First-principles data

Te (110) [C2/m], outermost layer Te, subsurface Te and Te by r²SCAN+rVV10 -> tensile surface stress averaged over directions 0.6 N/m
SrMgPt [Pnma], (101) surface, ending in SrPt over Sr by r²SCAN -> tensile surface stress averaged over directions 1.0 N/m
HfTa₅C₄ (001) [C2/m], outermost layer half a layer of Ta, subsurface Ta and C by r²SCAN -> tensile surface stress averaged over directions 1.2 N/m
NiPd₃ (102) [P4/mmm], outermost layer Pd, subsurface NiPd by r²SCAN -> tensile surface stress averaged over directions 1.8 N/m
CuZnCr₄Se₈ (110) [F4̄3m], outermost layer half a layer of Se, subsurface half a layer of Cr, half a layer of Se and CuZnCr₂Se₄ by r²SCAN -> tensile surface stress averaged over directions 0.2 N/m
TlH2PO4 [P21/c], (001) surface, ending in O over H, O and Tl by r²SCAN -> tensile surface stress averaged over directions 0.3 N/m
ZrTa₂C (110) [Cmmm], outermost layer half a layer of Zr, subsurface Ta by r²SCAN -> tensile surface stress averaged over directions 1.4 N/m
C₆H₆Cl₂FeN₂S₂ (001) [C2/c], outermost layer S, subsurface H by r²SCAN+rVV10 -> tensile surface stress averaged over directions 0.1 N/m
K₂PbO₂ (010) [P1̄], outermost layer Pb, subsurface K by r²SCAN -> tensile surface stress averaged over directions 0.2 N/m
Ca₂FePtO₆ (101̄) [P2₁/c], outermost layer 2 O, subsurface O by r²SCAN -> tensile surface stress averaged over directions 0.6 N/m
U₂N₂Se (101̄0) [P3̄m1], outermost layer half a layer of UN, subsurface half a layer of UN and Se by r²SCAN -> tensile surface stress averaged over directions 0.5 N/m
Sn3Se4 [R-3m], (01-111) surface, ending in Se over Sn by r²SCAN+rVV10 -> tensile surface stress averaged over directions 0.5 N/m